Calculated properties

## copper gold oxide (CuAu2O4) (I4_1/a, #88)
r2SCAN+U results
cell volume: 336.0 Å³
number of atoms in the cell: 28

## TlK2AsCl6 (R3, #146)
r2SCAN+D4 results
unit cell volume (hexagonal axes, Z = 3): 926.8 Å³
volume per atom: 30.89 Å³

## yttrium gallium aluminum nitride (YGa2AlN4) (Pmm2, #25)
SevenNet-0 (machine-learned potential) results
cell volume (Z = 1): 103.5 Å³

## strontium lanthanum telluride (SrLa2Te4) (I-42d, #122)
r2SCAN+rVV10 results
unit-cell volume (Z = 4): 925.4 Å³

## lead beryllium magnesium sulfide (Pb2Be2MgS5) (C2/m, #12)
PET-OMAD-S (machine-learned potential) results
conventional cell volume (Z = 2): 461.2 Å³

## magnesium silver fluoride (Mg2AgF5) (Cmcm, #63)
r2SCAN results
unit-cell volume (Z = 4): 395.5 Å³

## intermetallic Cu2AgIn4 (R-3m, #166)
BEEF-vdW results
unit-cell volume (hexagonal axes, Z = 3): 475.3 Å³

## LaB3O6 (C2)
PBEsol results
cell volume: 217.6 Å³
number of formula units Z: 2

## SmTl (Pm-3m)
r2SCAN results
unit cell volume (Z = 1): 56.40 Å³
volume per atom: 28.20 Å³

## chromium vanadium oxide (Cr3VO6) (R-3, #148)
r2SCAN+U+rVV10 results
volume of the conventional unit cell (hexagonal axes): 585.0 Å³
number of formula units Z: 6

## CaFCl (F-43m, #216)
LDA results
unit cell volume: 219.2 Å³
number of formula units Z: 4

## magnesium manganese fluoride (MgMnF4) (I4_1md, #109)
r2SCAN+U results
unit cell volume: 288.2 Å³
number of atoms in the cell: 24
volume per atom: 12.01 Å³

## Ba2Sn2S3O3 (Fmmm)
SevenNet-l3i5 (machine-learned potential) results
unit-cell volume (Z = 4): 811.6 Å³
volume per atom: 20.29 Å³

## gadolinium copper oxide (Gd3CuO6) (C2/m, #12)
r2SCAN results
cell volume: 285.0 Å³
number of formula units Z: 2
volume per atom: 14.25 Å³

## aluminum titanium nitride (AlTi3N4) (Pm-3m, #221)
r2SCAN results
unit cell volume: 74.08 Å³
number of formula units Z: 1
volume per atom: 9.260 Å³

## magnesium mercury zinc telluride (MgHgZnTe3) (P3m1, #156)
PBEsol results
conventional cell volume: 191.2 Å³
number of atoms in the cell: 6
volume per atom: 31.87 Å³

## Ca2AgAu5Ga4 (Immm)
r2SCAN results
conventional cell volume (24 atoms): 466.4 Å³

## AgLuSSe (R-3m, #166)
optB88-vdW results
volume of the unit cell (hexagonal axes, Z = 6): 547.0 Å³

## Zn3HgS3Se (R3m, #160)
PBEsol+D3(BJ) results
unit cell volume (hexagonal axes): 500.8 Å³
number of atoms in the cell: 24

## CaIn2O4 (Cmcm)
PET-OMAD-S (machine-learned potential) results
unit-cell volume: 353.0 Å³
number of atoms in the cell: 28

## SrNiAgZn (R3m)
MACE-MPA-0 (machine-learned potential) results
cell volume V (hexagonal axes): 270.0 Å³
number of atoms in the cell: 12

## ZnPdB2O6 (R-3, #148)
r2SCAN+rVV10 results
unit cell volume (hexagonal axes): 272.4 Å³
number of formula units Z: 3
volume per atom: 9.080 Å³

## anti-Ruddlesden-Popper Ca4Sb2O
LDA results
volume of the conventional unit cell: 336.8 Å³
number of atoms in the cell: 14
volume per atom: 24.06 Å³

## titanium niobium tungsten oxide (Ti3Nb2WO14) (C2/m, #12)
r2SCAN+rVV10 results
conventional cell volume (Z = 4): 988.8 Å³

## intermetallic V2CuSn (P4_2/mmc, #131)
r2SCAN results
unit-cell volume (8 atoms): 124.2 Å³

## Nb2PdTeSe5 (Cm, #8)
r2SCAN+rVV10 results
volume of the conventional unit cell: 415.0 Å³
number of atoms in the cell: 18

## lanthanum selenide (La2Se3) (R-3c, #167)
MACE-MPA-0+D3(BJ) (machine-learned potential) results
volume of the unit cell (hexagonal axes): 972.5 Å³
number of atoms in the cell: 30
volume per atom: 32.42 Å³

## lanthanum manganese silicide (LaMnSi2) (Cmcm, #63)
r2SCAN results
remark: doubtful: the cell isn't fully relaxed
volume of the conventional unit cell: 299.3 Å³
number of atoms in the cell: 16

## Zn2SiO4 (R-3, #148)
vdW-DF2 results
conventional cell volume (hexagonal axes): 1686 Å³
number of formula units Z: 18
volume per atom: 13.38 Å³

## Zr3S2Se4 (P3m1, #156)
rVV10 results
cell volume V: 225.3 Å³
number of formula units Z: 1

## scandium fluoride (ScF3) (R-3c, #167)
PBE results
remark: doubtful: the cell may not be fully relaxed
cell volume (hexagonal axes): 399.5 Å³
number of atoms in the cell: 24
volume per atom: 16.65 Å³

## strontium aluminum tantalum oxide (Sr2AlTaO6) (P4/mmm, #123)
r2SCAN results
cell volume (Z = 1): 120.8 Å³